Calculated properties

| compound | symmetry | case | functional | result |
|---|---|---|---|---|
| TiMoP | P-62m, no. 189 | - | r2SCAN | shear modulus of elasticity 119 GPa; elastic modulus (E) 302 GPa; Poisson's ratio σ 0.27; density 6.78 g/cc; bulk modulus B 218 GPa; universal anisotropy 0.06 |
| Cu2ZnSnTe3Se | Cm | holes | HSE06 with spin–orbit coupling | Seebeck coefficient (1e+18 cm⁻³ doping, 900 K) -43 μV/K; Seebeck coefficient (1e+19 cm⁻³ doping, 900 K) 170 μV/K; Seebeck coefficient (1e+20 cm⁻³ doping, 900 K) 214 μV/K; Seebeck coefficient (1e+21 cm⁻³ doping, 900 K) 97 μV/K |
| TaPdSi | Pnma, no. 62 | - | r2SCAN | average volume per atom 14.9 Å3/atom |
| HfMnCo4 | F-43m, no. 216 | - | r2SCAN with spin–orbit coupling | local orbital moment on Hf for spin quantisation along the a axis -0.025 μ_B; local orbital moment on Mn for spin quantisation along the a axis 0.009 μ_B; local orbital moment on Co for spin quantisation along the a axis 0.090 μ_B |
| Li2SnGeSe3S | Cm | +1.6% biaxial strain in the (100) plane, other dimensions held | PBEsol | lowest q = 0 optical phonon frequency ν_opt (minus sign if imaginary) 27.06 1/cm; one-third of the trace of the high-frequency dielectric tensor 9.105; orientationally averaged refractive index in the long-wavelength limit 3.017 |
| Cs2AgI3 | Pnma, no. 62 | - | r2SCAN+rVV10 | frequency of the highest phonon mode 120 1/cm; frequency of the highest longitudinal optical (LO) mode at the Γ point 120 1/cm; average phonon frequency 62 1/cm; TD derived from the average phonon frequency 119 K; largest gap in the phonon spectrum 0 1/cm; zero-point vibrational energy 11.5 meV atom⁻¹ |
| Ta3NbMn4 | Pmmm, no. 47 | - | r2SCAN | C11 493 GPa; C12 127 GPa; C13 127 GPa; C22 404 GPa; C23 215 GPa; C33 403 GPa |
| KLiPuO3 | P21/m, no. 11 | - | r2SCAN | hole mass along the b-axis 0.78 mₑ; hole mass along an axis tilted 2° from [101] 32 mₑ |